YCuZnAs2 in P3m1 was studied in r2SCAN shifted to the HSE06 gap, where its refractive index at 589 nm (across c) equals 4.90 and its refractive index at 589 nm (along c) equals 4.61.

Ba$_3$NiRuSbO$_9$ in P-3m1, No. 164 was studied in r2SCAN+U shifted to the HSE06 gap, where its refractive index at 589 nm (across c) equals 2.22 and its refractive index at 589 nm (along c) equals 2.26.

Within r2SCAN+rVV10 shifted to the HSE06 gap, InRuI6 in C2 is found to have a refractive index at 589 nm (at 28° from a) of 2.27, a refractive index at 589 nm (at 52° from b) of 2.53 and a refractive index at 589 nm (at 40° from c) of 2.72.

Within r2SCAN shifted to the HSE06 gap, GaAlO3 in Pna21 is found to have a refractive index at 589 nm (along a) of 1.82, a refractive index at 589 nm (along b) of 1.81 and a refractive index at 589 nm (along c) of 1.81.